Computed values

Q: What does HSE06 + spin-orbit coupling give for PdSe6Br2 (space group No. 2)?
A: The undoped carriers of each sign (900 K) is 1.8e+16 per cm³.

Q: What does r2SCAN + spin-orbit coupling give for Sr2C3 (space group No. 43) (remark: The undoped crystal's own electrons and holes change the coefficient by 10 μV/K or more up to 10¹⁸ per cm³ at 900 K, and the second set's often at heavier doping and lower temperature too. Those values hang on the gap, and on giving electrons and holes the same relaxation time. r2SCAN usually makes a gap too narrow. HSE06 gives these bands a gap of 1.70 eV)?
A: The undoped carriers of each sign (900 K) is 1e+17 per cm³.